Computed values

NbRhP (niobium rhodium phosphide) (Pnma); r2SCAN; conventional cell volume 170.2 Å³; number of formula units Z 4
chromium diboride (P63/mmc); PBE; volume of the conventional unit cell (Z = 4) 94.08 Å³
Hf3Ti2Si3B (P63/mcm); r2SCAN; unit cell volume (Z = 2) 280.1 Å³
IrAgCd4Al2 intermetallic (R3m); PBEsol; unit cell volume (hexagonal axes, Z = 3) 459.0 Å³